Computed values

Compound; Symmetry; Case; Method; Remark; Defect formation energy E^f for a mid-gap Fermi level [eV]
BiB2O4F; #145; V_F center, under the most favorable growth conditions for the defect; r2SCAN with HSE06 band edges; further charges may be stable; 0.23
ScY5N6; #12; Zr_Sc center, under the most favorable growth conditions for the defect; r2SCAN with HSE06 band edges; "further charges may be stable; Its formation energy is below zero at every Fermi level, so either the crystal takes up this defect in bulk, or a competing phase that would limit it isn't listed"; -1.22
Ga2SrSi2O8 feldspar; -; Si_Ga center, 8f site at (0.13, 0.07, 0.88), most favorable growth conditions for the defect; r2SCAN with HSE06 band edges; -; -1.10
BaB2Se6; #64; V_B center, under the most favorable growth conditions for the defect; r2SCAN with HSE06 band edges; further charges may be stable; 1.04
MgZnO2; Pmc21; Cl on O's site, site 2a at 0 0.16 0.62, in the growth that favours it most; r2SCAN with HSE06 band edges; further charges may be stable; -0.01
ordered Ba0.25Sr0.75F2; #221; Li_Sr center, under the most favorable growth conditions for the defect; r2SCAN with HSE06 band edges; -; -0.12
Be2Ge2As3P; #5; Al_Ge center, under the most favorable growth conditions for the defect; r2SCAN with HSE06 band edges; -; 0.04
In2Cu2Se3S; #5; V_Cu center, under the most favorable growth conditions for the defect; r2SCAN with HSE06 band edges; -; 0.17
C16H12K2O6; #14; V_C center, defect on 4e at 0.47, 0.07, 0.02, at the chemical potentials of the phases the host would decompose to; r2SCAN+rVV10 with HSE06 band edges; Its formation energy is below zero at every Fermi level, so either the crystal takes up this defect in bulk, or a competing phase that would limit it isn't listed; -0.19
Ba2Bi2O7; Imma; Ba vacancy, site 4c at 0.25 0.25 0.25, in equilibrium with the phases into which the crystal would decompose; r2SCAN with HSE06 band edges; -; 1.55
Ir2S3; #60; V_Ir center, under the most favorable growth conditions for the defect; r2SCAN with HSE06 band edges; further charges may be stable; 1.81
Cu6BaGe2S8; #57; Cu_Ba center, under the most favorable growth conditions for the defect; r2SCAN with HSE06 band edges; -; 0.88
Rb2CdSe2O6; #166; F_O center, under the most favorable growth conditions for the defect; r2SCAN with HSE06 band edges; -; 1.30
CdK2O2; #60; V_K center, under the most favorable growth conditions for the defect; r2SCAN with HSE06 band edges; further charges may be stable; 0.98
Al4C2SeS; #82; V_Al center, under the most favorable growth conditions for the defect; r2SCAN with HSE06 band edges; -; 4.69
Mo4Y2O15; #14; Cl_O center, Wyckoff position 4e (0.28, 0.65, 0.08), at the chemical potential limit most favorable to the defect; r2SCAN with HSE06 band edges; further charges may be stable; 0.83
Cu2Al2Te3S; C2; Mg on Cu's site, in the growth that favours it most; r2SCAN+rVV10 with HSE06 band edges; -; 1.20
Rb2S2; #189; P_S center, 4h position, fractional coordinates 1/3, 2/3, 0.18, in the growth environment where the defect forms most easily; r2SCAN+rVV10 with HSE06 band edges; -; 2.80
SnZnCuAgTe4; #82; Sr_Ag center, under the most favorable growth conditions for the defect; r2SCAN+rVV10 with HSE06 band edges; -; 1.91
BiRuSe; P21/c; Sb on Se's site, in the growth that favours it most; r2SCAN with HSE06 band edges; -; 0.51
TiS2; #166; Cl_S center, under the most favorable growth conditions for the defect; r2SCAN+rVV10 with HSE06 band edges; -; 0.13
AgBiP2Se6; R-3; interstitial H, in the growth that favours it most; r2SCAN+rVV10 with HSE06 band edges; -; 1.20
ordered Mg0.2Zn0.8O; #156; N_O center, 1b site at fractional coordinates 1/3, 2/3, 0.42, optimal growth conditions for forming this defect; r2SCAN with HSE06 band edges; -; 2.34
Hf2N2Se; #194; Al_Hf center, under the most favorable growth conditions for the defect; r2SCAN with HSE06 band edges; -; 1.99
Cu2SrGeSe4; #40; V_Sr center, under the most favorable growth conditions for the defect; r2SCAN with HSE06 band edges; further charges may be stable; 0.78
GaPSeS3; #1; V_Se center, under the most favorable growth conditions for the defect; r2SCAN with HSE06 band edges; -; 1.51
BiCuPtS3; P212121; F on S's site, site 4a at 0.24 0.13 0.91, in the growth that favours it most; r2SCAN with HSE06 band edges; -; 1.30
Ag2Zr(SeO3)2F2; Cmce; interstitial H, in equilibrium with the phases into which the crystal would decompose; r2SCAN with HSE06 band edges; -; 1.33
BaHfB2O6; #167; Hf_Ba center, under the most favorable growth conditions for the defect; r2SCAN with HSE06 band edges; -; 2.67
P2Te2O9; #9; F_O center, 4a site at x = 0.07, y = 0.09, z = 0.17, growth conditions giving the lowest defect formation energy; r2SCAN with HSE06 band edges; further charges may be stable; 0.76
Sn2TeSe6; #12; V_Te center, under the most favorable growth conditions for the defect; r2SCAN+rVV10 with HSE06 band edges; -; 1.44
wadeite (ZrK2Si3O9); -; Si_Zr center, under the most favorable growth conditions for the defect; r2SCAN with HSE06 band edges; -; 0.78